Computed values

## rock-salt hafnium nitride
HSE06 results
ΔH_f: -1.76 eV/atom
experiment: formation enthalpy = -88.2 kcal/mol (B1, 298 K)

## Co₅PtS₈ (F4̄3m, no. 216)
r²SCAN results
rms atomic displacement of cobalt per Cartesian direction at 0 K: 0.039 Å
rms atomic displacement of platinum per Cartesian direction at 0 K: 0.032 Å
rms atomic displacement of sulfur per Cartesian direction at 0 K: 0.046 Å

## Cd₃SSe₂ (Cc, no. 9), (1 0 1) slab
r2SCAN+rVV10 results
surface energy σ: 0.51 J m-2

## ZnTe(110)/SrNb₂O₆(010)
r2SCAN+rVV10 results
work of interfacial separation: 0.45 J m-2
shortest distance across the interface: 2.05 Å
interface dipole Δ: 0.84 eV

## CuMg14FeO16 (Pmmm)
r2SCAN+U results
Cu magnetic moment: -0.45 μB
Fe magnetic moment: 3.58 μB

## AgScSe₄Ti (Imma, no. 74)
r²SCAN results
ΔH_f: -1.28 eV/atom

## CaTe3O8 (C2/c)
HSE06 results
calculated E_g: 3.64 eV

## C12H11N3OS (P-1)
r2SCAN+rVV10 shifted to the HSE06 gap results
n(589 nm) at 50° from c: 1.65
refractive index at 589 nm for light polarized at 48° to a: 2.02
RI at 589 nm (vibration direction 41° from b): 2.55

## HfIn₃Pd₄ (I4/mmm, no. 139), (1 0 0) slab, 6.9 Å slab
HSE06 results
vacuum work function: 4.39 eV

## galena (PbS) (Fm-3m), (100) surface
r²SCAN results
surface energy σ: 0.25 J m-2

## Cl₇FeTe (P1, no. 1)
HSE06 results
calculated direct band gap: 3.33 eV
calculated fundamental gap including spin–orbit effects: 3.26 eV

## CdCN₃H₆I₃ (Cc, no. 9)
r2SCAN+rVV10 results
convex hull distance ΔE_hull: 14 meV atom⁻¹
atomization energy per atom: 3.43 eV/atom
calculated density: 3.54 g/cm3
heat of formation with spin-orbit effects included: -0.440 eV/atom

## γ′-trinickel aluminide (Pm3̄m, no. 221), +1% isotropic strain within the (001) plane
PET-OMat-S (machine-learned potential) results
strain energy per atom: 1.307 meV atom⁻¹
half-trace of the in-plane stress tensor (compression negative): 1.817 GPa

## GeRu₃ (P2₁, no. 4)
r²SCAN results
magnetic moment: 0.00 Bohr magnetons per atom

## C20H20MnN2O8 (P-1)
r2SCAN+rVV10 results
magnitude of the Mn quadrupole coupling constant: 12.3 MHz
maximum manganese nuclear quadrupole resonance (NQR) frequency: 3.51 MHz

## Ce₅Hf₂O₁₂ (C2/m, no. 12)
r2SCAN+U results
μ_0M_s: 0.16 T
spin polarization at E_F: 100 %